monoclinic KSe₄U (C2/m); HSE06; calculated band gap 1.41 eV
Cr2XeF10 (P-1); HSE06; calculated band gap 2.65 eV